DFT results

We ran PBEsol on Hf₆VSb₂ (P6̄2m) and found that its volume of the unit cell is 184.8 Å³ and its number of atoms in the cell is 9.

When Na₃Mn₄Te₆ (C2/m) is calculated with r2SCAN, the conventional cell volume is 788.8 Å³, the number of formula units Z is 2 and the volume per atom is 30.34 Å³.

We ran r2SCAN on WBeC2 (I-42d) and found that its unit cell volume (16 atoms) is 180.3 Å³ and its volume per atom is 11.27 Å³.

When Sr2SnGaSi (Pm) is calculated with HSE06, the unit cell volume is 139.9 Å³ and the number of formula units Z is 1.

We ran r2SCAN on FeNiSi₄ (I4₁/amd) and found that its cell volume V is 306.0 Å³ and its number of atoms in the cell is 24.

When ScNb2Mn3 (P4/mmm) is calculated with PET-OMat-S (machine-learned potential), the cell volume is 89.48 Å³, the number of atoms in the cell is 6 and the volume per atom is 14.91 Å³.

When ZrNi₅As (P4/mmm) is calculated with r2SCAN, the conventional cell volume (7 atoms) is 91.43 Å³.

When Rb2AuSn (I-42m) is calculated with PBE, the unit cell volume is 1565 Å³ and the number of formula units Z is 8.

We ran rVV10 on cubic Laves phase LaPt₂ and found that its volume of the unit cell is 503.9 Å³ and its number of atoms in the cell is 24.

We ran HSE06 on BaCaTi2O6 (C2/c) and found that its conventional cell volume is 624.8 Å³ and its number of formula units Z is 4.

We ran MACE-MPA-0 (machine-learned potential) on Pb₄SnSe₅ (R3̄m) and found that its cell volume V (hexagonal axes, Z = 3) is 890.5 Å³.

When AgSi2P3 (Imm2) is calculated with r2SCAN, the volume of the unit cell is 232.6 Å³ and the number of atoms in the cell is 12.

We ran LDA on quartz (silica) (P3₂21) and found that its cell volume V (9 atoms) is 102.7 Å³.

When Sb2Se3 (P-3m1) is calculated with HSE06+D3, the unit-cell volume (Z = 1) is 138.4 Å³.

We ran PET-OMat-S (machine-learned potential) on Hf₂CN (Cm) and found that its cell volume (Z = 6) is 290.7 Å³.

When Sr₄Zr₃O₁₀ (I4/mmm) is calculated with r2SCAN, the volume of the unit cell is 503.0 Å³ and the number of atoms in the cell is 34.

We ran PBEsol on Zn₂TeSe (P4̄m2) and found that its volume of the unit cell is 100.3 Å³ and its number of formula units Z is 1.

We ran r2SCAN+D3(BJ)-ATM on D019 WIr₃ and found that its unit cell volume (Z = 2) is 115.1 Å³.

When TaMo₅ (Cmmm) is calculated with PBE, the unit cell volume (Z = 2) is 193.9 Å³.

We ran PBEsol on dhcp copper and found that its conventional cell volume (4 atoms) is 45.40 Å³.

When Hg₃ZnSeTe₃ (R3m) is calculated with PBEsol, the cell volume V (hexagonal axes) is 753.3 Å³, the number of formula units Z is 3 and the volume per atom is 31.39 Å³.

We ran HSE06 on Mg2Nb2O7 (C2/m) and found that its unit cell volume (Z = 2) is 296.6 Å³ and its volume per atom is 13.48 Å³.

We ran PBEsol on InAuI₂ (C2/m) and found that its unit cell volume is 301.3 Å³ and its number of formula units Z is 2.

We ran HSE06 on As₅AlN₃P₃ (P3m1) and found that its unit-cell volume is 256.7 Å³ and its number of atoms in the cell is 12.

We ran r2SCAN on Rb₂Hf₄Zr₂C₃O₆ (P2₁/c) and found that its unit cell volume (34 atoms) is 515.1 Å³.

We ran r2SCAN on RbLiPdF₆ (P312) and found that its volume of the unit cell (9 atoms) is 145.6 Å³ and its volume per atom is 16.18 Å³.

When tetravanadium heptoxide (P1̄) is calculated with r2SCAN+U, the unit-cell volume is 223.3 Å³ and the number of formula units Z is 2.

When Mg₃Au (P6₃/mmc) is calculated with SevenNet-l3i5 (machine-learned potential), the volume of the conventional unit cell is 164.1 Å³ and the number of formula units Z is 2.

We ran r2SCAN on YGa₂ (Fd3̄m) and found that its unit cell volume (Z = 8) is 464.9 Å³.

When MnBe₂C₂ (P3̄m1) is calculated with r2SCAN+rVV10, the volume of the conventional unit cell is 37.65 Å³, the number of formula units Z is 1 and the volume per atom is 7.530 Å³.

We ran mBEEF on Zr₃Ti₃Sn₂Si (P6̄2m) and found that its cell volume is 175.6 Å³ and its number of formula units Z is 1.

We ran BEEF-vdW on ZnGa2GeO6 (P-3m1) and found that its unit cell volume (Z = 1) is 120.9 Å³.